Ca4Hf4O11 (space group Pm) | DFT (r2SCAN) | refractive index for light polarized at θ = 44° from z and φ = 0° from x: 2.228 | n (E ∥ b): 2.298 | refractive index for light polarized at θ = 46° from z and φ = 180° from x: 2.309
HfP2S6 (space group Fdd2) | DFT (r2SCAN) | n (E ∥ a): 1.998 | n (E ∥ b): 2.167 | n (E ∥ c): 2.380
MgCd2Te3 (space group Cc) | DFT (r2SCAN) | refractive index for light polarized at θ = 84° from z and φ = 180° from x: 2.536 | n (E ∥ b): 2.536 | refractive index for light polarized at θ = 6° from z and φ = 0° from x: 2.540
SrAl2As2O7 (space group R32) | DFT (r2SCAN) | n (E ⊥ c): 1.745 | n (E ∥ c): 1.651